Computed values

At the DFT-LDA level, chalcopyrite cadmium silicon phosphide ([100] axis strained by +1.5%, remaining dimensions unchanged) shows a strain energy per atom of 1.712 meV/atom and a uniaxial stress σ (positive in tension) of 1.907 GPa.
At the r2SCAN with HSE06 band edges level, Pt on H-terminated diamond(111) (remark: this method failed its lab check) shows a φ_Bn of 4.74 eV and a φ_Bp of 0.56 eV.
At the r2SCAN+D3(BJ) level, monoclinic C6H2Cl2O4 [P21/c, no. 14] shows an electron effective mass m* of 3.20 m_0.
At the DFT (r2SCAN) level, the (301) face of A-site-ordered perovskite calcium copper titanate (remark: may be polar) shows a surface energy γ of 1.4 J/m^2.
According to DFT (r2SCAN), orthorhombic zinc platinum oxide Zn2PtO4 [Cmmm, no. 65] has a G of 54 GPa and an E-modulus of 143 GPa.
According to r2SCAN+rVV10, C10H6CuN4NiS4 [P42/mmc] has a hydrostatic bulk modulus of 23.7 GPa.
At the DFT (r2SCAN) level, orthorhombic Ni-Ir-Ga compound Ni14IrGa [Amm2, no. 38] shows a 3d-projected electron count per Ni site in the occupied bands of 8.8, an occupied Ni 3d band center relative to the Fermi level of -2.26 eV, a 5d-projected electron count per Ir site in the occupied bands of 8.1, an occupied Ir 5d band center relative to the Fermi level of -3.62 eV, a 4s-projected electron count per Ga site in the occupied bands of 1.2 and an occupied Ga 4s band center relative to the Fermi level of -8.15 eV.
According to DFT (r2SCAN), Pd6Ge2Sb [P-62m] has a reflectivity at 450 nm of 52 %, a reflectivity at 550 nm of 58 %, a reflectivity at 633 nm of 58 % and a reflectivity at 650 nm of 58 %.
At the DFT (r2SCAN) level, Hf6RhIn2 [P-62m] (remark: metallic, and in good metals electrons carry most of the heat) shows a B/G of 2.17, a longitudinal wave speed c_L of 4.00 km s⁻¹, a transverse sound velocity of 2.14 km s⁻¹, an average sound velocity of 2.39 km s⁻¹, a Debye temp. of 257 K and a glass limit of κ_lat of 0.60 W/mK.
According to PET-MAD-S 1.6 (machine-learned potential), LaGa2 [P6/mmm] (-2.4% biaxial strain in the (11-20) plane) has a softest optical mode frequency at q = 0 (negative if unstable) of -50.82 cm⁻¹.
According to WC, rhombohedral magnesium mercury zinc sulfide MgHg2ZnS4 [R3m, no. 160] has a theoretical smallest valence-to-conduction band gap at the same k-point of 0.724 eV.
At the hybrid DFT (HSE06) level, rhombohedral barium lead niobium oxide Ba2PbNb2O8 [R-3m, no. 166] (remark: doubtful: the cell and its end members may not have kept one structure) shows a Ba3Nb2O8–Pb3Nb2O8 mixing energy (R-3m endmembers as reference) of 17.19 meV/atom.